hybrid DFT (HSE06) predicts that CdCs<sub>2</sub>F<sub>6</sub>Zn (space group Fm-3m, no. 225) has a volume of the conventional unit cell of 666.2 Å³ and a number of formula units Z of 4.
DFT (r2SCAN) gives ILiMn<sub>2</sub>O<sub>6</sub> (space group R3, no. 146) a unit cell volume (hexagonal axes, 30 atoms) of 342.8 Å³.
DFT (r2SCAN) gives HfRuW (space group Cmcm, no. 63) a cell volume (24 atoms) of 411.1 Å³ and a volume per atom of 17.13 Å³.
DFT (r2SCAN) gives W23Si44Bi8As2 (space group P4/mmm) a unit cell volume of 1207 Å³ and a number of formula units Z of 1.
AM05 gives Cs2H2SeS (space group Pm) a cell volume (6 atoms) of 199.6 Å³ and a volume per atom of 33.27 Å³.
HSE06+D3 gives AsBi<sub>6</sub>Sb<sub>3</sub> (space group R3m, no. 160) a volume of the conventional unit cell (hexagonal axes) of 912.0 Å³ and a number of formula units Z of 3.
hybrid DFT (HSE06) predicts that CuGaGeTe<sub>4</sub> (space group I-4, no. 82) has a conventional cell volume of 422.8 Å³ and a number of atoms in the cell of 14.
SG4 gives Nb<sub>3</sub>Zn (space group Pm-3m, no. 221) a unit cell volume of 66.24 Å³ and a number of atoms in the cell of 4.